Simulation summary

[r²SCAN] Ga4Au3PdCa2 [No. 115] (remark: metallic, and in good metals electrons carry most of the heat): Pugh's ductility index (B/G) = 3.60, longitudinal wave velocity = 3.67 km s⁻¹, transverse sound velocity = 1.65 km s⁻¹, average sound velocity = 1.86 km s⁻¹, Debye temp. = 205 K, κ_min = 0.53 W m-1 K-1
[r²SCAN] SnPtMgCa [No. 38]: plasma frequency = 3.76 eV, RMS Fermi velocity = 5.99 ×10⁵ m/s, interconnect figure of merit ρλ = 22.4 ×10⁻¹⁶ Ω m², minimum plasma frequency = 2.86 eV, max. plasma freq. = 4.14 eV, product of bulk resistivity and mean free path (ρ0λ) along the optimal axis = 18.5 ×10⁻¹⁶ Ω m²
[r²SCAN] Al2Se4O11 [No. 7], temp. 300 K: ω at 50% κph accumulation = 43 cm⁻¹, ω at 90% κph accumulation = 134 cm⁻¹
[r²SCAN] In4PdIrY2 [No. 38]: (Vxx − Vyy)/Vzz at the Pd site = 1, Pd quadrupolar coupling constant CQ (absolute value) = 36.5 MHz, highest Pd NQR frequency = 9.66 MHz
[r2SCAN+rVV10] Ag3Cl5F [No. 2]: energy above hull (E_hull) = 44 meV/atom, atomisation energy per atom = 2.54 eV/atom, volumetric mass density = 4.16 g/cc
[r2SCAN with hybrid band edges] Ga0.7Ba0.3O1.35 on 4H-SiC (remark: a learned potential made the glass; this method failed a lab check: barrier for electrons): electron barrier height = -0.443 eV
[r²SCAN] SrCaGe2 [Pmc21], (010) surface, ending in SrGe over CaGe: mean in-plane tensile surface stress = 0.4 N/m
[optPBE-vdW] alpha-GeTe, strained +1.8% in shear between [11-20] and [1-100]: energy difference ΔE with respect to the unstrained lattice = 0.908 meV/atom, shear stress = 0.568 GPa
[r2SCAN+U] KV2P3O12 [No. 9]: valence-band effective DOS at 300 K = 6.7e+20 cm⁻³, splitting between the top valence band and the next same-spin band = 0.00 eV, energy offset to the valence-band maximum of the other spin channel = 0.85 eV
[r²SCAN] CsZnBP2O8 [P-1]: elastic modulus c44 = 14.6 GPa, elastic modulus c55 = 18.5 GPa, elastic modulus c66 = 28.0 GPa, elastic modulus c14 = 0.3 GPa, elastic modulus c15 = -5.1 GPa, elastic modulus c16 = 7.4 GPa
[r²SCAN] RuGdC2 [No. 63]: Gd local moment = 6.97 μB, Ru local moment = -0.26 μB
[PBEsol + SOC] RuSn2 [I4/mcm]: ρ(300 K) = 23 μΩ cm